| formula | symmetry | method | remark | net magnetic moment [μB/formula unit] |
|---|---|---|---|---|
| rhombohedral RbNdTe2 | R-3m | r2SCAN+rVV10 | 4f moments left out | 0.00 |
| CuIn<sub>2</sub>SnO<sub>6</sub> | P-6m2 | AM05 | another spin order may be lower | 1.00 |
| wurtzite indium antimonide | P6<sub>3</sub>mc | r2SCAN+rVV10 | - | 0.00 |
| Ti<sub>2</sub>NbMo | Pmmm | r2SCAN | the magnetic order is undecided | 0.00 |
| RhTaVO<sub>6</sub> | P4<sub>2</sub>nm | r2SCAN+U | - | 0.00 |
| Ca<sub>2</sub>PF | Pmmn | r2SCAN | - | 0.00 |
| GdCoPbSi<sub>2</sub> | Ama2 | HSE06 | another spin order may be lower | 6.99 |
| KTl<sub>2</sub>ReBr<sub>8</sub> | P2/m | r2SCAN+rVV10 | - | 2.00 |
| Bi<sub>2</sub>V<sub>4</sub>O<sub>11</sub> | C2/m | PBE+U | - | 0.00 |
| iron monoboride | Pnma | PBE | - | 1.12 |
| α-Sm2S3 | Pnma | r2SCAN | 4f moments left out | 0.00 |
| tribarium tungstate | I4<sub>1</sub>/a | r2SCAN+U | - | 0.00 |
| AgThNTe | P4/nmm | r2SCAN | - | 0.00 |
| Gd<sub>2</sub>MgO<sub>4</sub> | Pnma | r2SCAN | the magnetic order is undecided | 0.00 |
| UPt | Cmcm | TM | doubtful: a label or description may not fit the structure that was computed; other calculations of this phase find no net moment | 1.08 |
| tetragonal PrIr2Zn4 | P4_2/mnm | r2SCAN+rVV10 | 4f moments left out | 0.00 |
| HgTaO3 | P41212 | PBEsol | - | 0.00 |
| CrV2Se3 | P63/mcm | r2SCAN | - | 4.00 |
| CrFe<sub>3</sub> | R-3m | WC | another spin order may be lower | 5.4 |
| CsLa<sub>2</sub>CuSe<sub>4</sub> | Cmcm | HSE06 | - | 0.00 |
| La<sub>7</sub>Cu<sub>3</sub> | P6<sub>3</sub>mc | r2SCAN | - | 0.00 |
| CoAg<sub>3</sub>Cu<sub>2</sub> | P3m1 | LDA | - | 0.00 |
| BaNb<sub>2</sub>O<sub>3</sub>(PO<sub>4</sub>)<sub>2</sub> | R-3c | r2SCAN | - | 0.00 |
| Rb<sub>2</sub>VOF<sub>4</sub> | Cmcm | r2SCAN | another spin order may be lower | 1.00 |